Computed values

Within r²SCAN, alpha-magnesium pyrovanadate (P2$_1$/c) is found to have a shear modulus of 57 GPa and a Young's modulus of 143 GPa.

Within r2SCAN+rVV10 shifted to the HSE06 gap, C7H13Cl2N3O2 (P21) is found to have an onset of direct absorption at 1 per μm of 5.65 eV, a computed onset above band gap of 0.04 eV, an onset of direct absorption at 10 per μm of 5.72 eV, a direct absorption at 589 nm of 0.00 per μm and an efficiency of an ideal solar cell 0.5 μm thick by direct absorption of 0.0 %.

Within r2SCAN+rVV10, rhombohedral InSiTe (R-3m) (at 300 kelvin) is found to have a median free path (heat carriers) of 91 nm, a median speed (heat carriers) of 1.8 km/s and a median lifetime (heat carriers) of 69 ps.

Within PBEsol+DMFT, a neutral Ge vacancy in La3CoGa3Ge2 (P31m) (27-atom cell) is found to have a largest lasting moment of a d shell in the paramagnet of 0.252 μB and a largest instantaneous moment of a d shell of 1.487 μB.